Crystal; Symmetry; Theory; Result
HfZrPd₁₂In₂ intermetallic; #139; DFT-PBEsol; "unit cell volume 499.4 Å³; number of formula units Z 2"
columbite-type NiNb₂O₆; -; r²SCAN+U; "unit cell volume 403.2 Å³; number of formula units Z 4; volume per atom 11.20 Å³"
potassium rhodium telluride (KRhTe₂); #164; revM06; "unit cell volume (Z = 1) 111.2 Å³; volume per atom 27.79 Å³"
EuGa₂O(BO₃)₂; #5; DFT-r2SCAN; "unit cell volume 340.3 Å³; number of formula units Z 2"
Mg₆SeSTe₄; #12; DFT-HSE06; "unit cell volume (24 atoms) 566.7 Å³; volume per atom 23.61 Å³"
Mg₃F₂Br₄; #139; PET-MAD-S 1.6 (machine-learned potential); "cell volume 456.7 Å³; number of atoms in the cell 18"
W₅Ag₃ intermetallic; #12; WC; volume of the conventional unit cell (16 atoms) 259.3 Å³
SrMg₂CO; #156; DFT-PBEsol; "volume of the conventional unit cell 77.39 Å³; number of atoms in the cell 5; volume per atom 15.48 Å³"